According to r2SCAN+rVV10, AlBaBi2 (space group P4/nmm) has a plasma frequency ωp of 4.05 eV, a Fermi velocity vF (rms) of 7.04 ×10⁵ m/s, a ρλ of 24.3 ×10⁻¹⁶ Ω m², a minimum plasma energy ħω_p of 1.80 eV, a ħω_p (max) of 4.79 eV and a best-axis ρλ of 18.4 ×10⁻¹⁶ Ω m².
According to r2SCAN + spin-orbit coupling, electrons in Na2PtC2 (space group P-3m1) (remark: The undoped crystal's own electrons and holes change the coefficient by 10 μV/K or more up to 10¹⁸ per cm³ at 300 K, up to 10¹⁹ at 600 K and up to 10²⁰ at 900 K, and the second set's often at heavier doping and lower temperature too. Those values hang on the gap, and on giving electrons and holes the same relaxation time. r2SCAN usually makes a gap too narrow. HSE06 gives these bands a gap of 0.62 eV) has a peak thermoelectric power factor per relaxation time at 300 K of 7.5 ×10¹⁰ W/(m K² s), a peak thermoelectric power factor per relaxation time at 600 K of 19 ×10¹⁰ W/(m K² s) and a peak thermoelectric power factor per relaxation time at 900 K of 33 ×10¹⁰ W/(m K² s).
According to HSE06 + spin-orbit coupling, CB electrons in Bi2Cu2O2SeTe (space group P4mm) has a S (300 K, doping 1e+19 cm⁻³) of -173 μV/K and a S (300 K, doping 1e+20 cm⁻³) of -55 μV/K.
At the PET-MAD-S 1.6 (machine-learned potential) level, the (100) surface of FrNa2Bi (space group Pmmn) (8.2 Å film) shows a surface energy σ of 0.32 J/m².
At the r2SCAN+rVV10 level, MoS8Ta3 (space group P63/mmc) shows a barrier height for layer gliding of 1.91 meV/Å² and an energy barrier for interlayer sliding at the more resistant gap if two exist of 1.91 meV/Å².
According to r2SCAN+rVV10 shifted to the HSE06 gap, Tl2SeS2 (space group Cmc21) has a calculated energy difference ΔE (absorption onset minus band gap) of 0.27 eV, a threshold energy for direct absorption of 10 per micrometer of 2.24 eV, an α_direct at λ = 589 nm of 6.9 per μm and an ideal solar cell efficiency for a 0.5 μm thick absorber with direct absorption only of 25.0 %.
At the HSE06+D3 level, F2OSe (space group P21/m) shows a calculated electronic band gap of 5.76 eV.
According to r²SCAN, Cr6ScSi6 (space group P6/mmm) has a ρλ along the worst axis of 15.5 ×10⁻¹⁶ Ω m².
According to r2SCAN+rVV10, the (021) facet of HfNa2O3 (space group C2/m) has a surface energy σ of 1.19 J/m².
At the r²SCAN level, P4Pt2Sr3 (space group C2/m) shows a mean net atomic charge of Sr from Bader analysis of 1.43 e, a mean net atomic charge of Pt from Bader analysis of -0.90 e and a mean net atomic charge of P from Bader analysis of -0.62 e.
At the HSE06 level, the point defect S_N in Ca4N4Ti (space group P-1) (site 2i at 0.12 0.17 0.57) (remark: further charges may be stable) shows a transition level ε(+/0) measured from the VBM of 2.45 eV and a donor ionization energy (+/0) of 0.03 eV.
According to r2SCAN + spin-orbit coupling, BaBi2Mg2 (space group P-3m1) has a valence-band spin-splitting energy of 0.00 meV, a spin-splitting coefficient αVB of 0.00 eV Å, a conduction-electron spin splitting of 0.00 meV and a spin-splitting parameter α of the conduction band of 0.00 eV Å.